Task: estimate the GGA-PBEsol result for Lu2GaAlO6 (space group Cm).
Answer: volume of the unit cell 229.8 Å³ and number of formula units Z 2

Task: estimate the rev-vdW-DF2 result for NOClF4 (space group I4cm).
Answer: volume of the unit cell 393.6 Å³ and number of formula units Z 4

Q: What does SevenNet-l3i5 (machine-learned potential) give for Pb2TeO5 (space group C2/m)?
A: The volume of the unit cell is 596.3 Å³ and the number of formula units Z is 4.

Q: What does GGA-PBE give for BaHfF6 (space group Cmme)?
A: The volume of the unit cell (Z = 4) is 494.1 Å³.

Q: What does GGA-PBEsol give for In4P3Bi (space group Amm2)?
A: The volume of the unit cell (16 atoms) is 451.3 Å³.

Q: What does r2SCAN meta-GGA give for MgCdGeSe4 (space group I-4)?
A: The volume of the unit cell is 374.6 Å³, the number of atoms in the cell is 14 and the volume per atom is 26.76 Å³.

Q: What does r2SCAN+rVV10 give for PbFe2I6 (space group C2/m)?
A: The volume of the unit cell (18 atoms) is 642.0 Å³.

Task: estimate the PET-OMAD-S (machine-learned potential) result for Ga4As3Bi (space group P-43m).
Answer: volume of the unit cell 198.2 Å³ and number of atoms in the cell 8

Task: estimate the GGA-PBEsol result for InAl2P3 (space group P3m1).
Answer: volume of the unit cell 132.2 Å³ and number of atoms in the cell 6

Task: estimate the SevenNet-0 (machine-learned potential) result for Mn2IrCo2PtAl2 (space group P-4m2).
Answer: volume of the unit cell (8 atoms) 106.1 Å³

Task: estimate the MACE-MPA-0 (machine-learned potential) result for SnSi2O6 (space group C2).
Answer: volume of the unit cell 268.1 Å³ and number of formula units Z 2

Q: What does GGA-PBEsol give for SiGe4 (space group R-3m)?
A: The volume of the unit cell (hexagonal axes) is 665.4 Å³ and the number of formula units Z is 6.

Task: estimate the rev-vdW-DF2 result for Nb2Sn2S5Se3 (space group Cm).
Answer: volume of the unit cell 562.6 Å³, number of atoms in the cell 24 and volume per atom 23.44 Å³

Q: What does PBE+U give for Bi4MnO8 (space group P63mc)?
A: The volume of the unit cell (Z = 2) is 441.5 Å³.

Task: estimate the r2SCAN meta-GGA result for V3Cr (space group Immm).
Answer: volume of the unit cell 101.6 Å³ and number of formula units Z 2

Q: What does r2SCAN+rVV10 give for Mg2NiP2 (space group Cmmm)?
A: The volume of the unit cell is 162.5 Å³, the number of atoms in the cell is 10 and the volume per atom is 16.25 Å³.

Task: estimate the r2SCAN meta-GGA result for InAlO (space group P3).
Answer: volume of the unit cell (Z = 24) 1146 Å³

Task: estimate the SevenNet-l3i5 (machine-learned potential) result for InAlO3 (space group Cm).
Answer: volume of the unit cell 231.2 Å³ and number of atoms in the cell 20

Q: What does r2SCAN meta-GGA give for Mg4CdS5 (space group R3m)?
A: The volume of the unit cell (hexagonal axes) is 696.6 Å³ and the number of formula units Z is 3.

Q: What does GGA-PBE give for Mg2Cu2S3Se (space group P3m1)?
A: The volume of the unit cell is 173.9 Å³, the number of formula units Z is 1 and the volume per atom is 21.74 Å³.

Task: estimate the PET-OMAD-S (machine-learned potential) result for GaAlN2 (space group P3m1).
Answer: volume of the unit cell (4 atoms) 43.72 Å³

Task: estimate the DFT-LDA result for NiAl4 (space group I4/mmm).
Answer: volume of the unit cell (10 atoms) 139.0 Å³ and volume per atom 13.90 Å³

Task: estimate the r2SCAN meta-GGA result for NaKS (space group F-43m).
Answer: volume of the unit cell (Z = 4) 346.8 Å³

Q: What does r2SCAN+rVV10 give for GaGe2Sb (space group I-42d)?
A: The volume of the unit cell (Z = 4) is 411.0 Å³.

Task: estimate the r2SCAN+rVV10 result for SnNb2O7 (space group Cm).
Answer: volume of the unit cell (Z = 6) 834.6 Å³ and volume per atom 13.91 Å³

Q: What does PET-OMat-S+D3(BJ) (machine-learned potential) give for Mg2SnSiN4 (space group I-4)?
A: The volume of the unit cell is 195.3 Å³ and the number of formula units Z is 2.

Q: What does MACE-MPA-0 (machine-learned potential) give for PbHg2ZnTe4 (space group I-4)?
A: The volume of the unit cell (Z = 2) is 612.3 Å³.

Q: What does r2SCAN meta-GGA give for Zn3PAs (space group Cmme)?
A: The volume of the unit cell is 380.2 Å³ and the number of atoms in the cell is 20.

Q: What does r2SCAN meta-GGA give for IrS2 (space group Pbcn)?
A: The volume of the unit cell is 200.8 Å³ and the number of formula units Z is 4.

Task: estimate the GGA-PBE result for Sr3Co8Al (space group P63/mmc).
Answer: volume of the unit cell (Z = 2) 399.8 Å³ and volume per atom 16.66 Å³

Q: What does r2SCAN+U give for Zn2V3O8 (space group P63mc)?
A: The volume of the unit cell (26 atoms) is 274.0 Å³.

Q: What does HSE06 hybrid DFT give for Gd3GaO6 (space group R3)?
A: The volume of the unit cell (hexagonal axes, 30 atoms) is 407.2 Å³ and the volume per atom is 13.57 Å³.